{"compound": "Cu4Zr7S16", "space_group": "R3m", "method": "r2SCAN", "energy above hull [meV/atom]": 0.0, "cohesive energy [eV/atom]": 5.27, "density [g/cm³]": 4.10}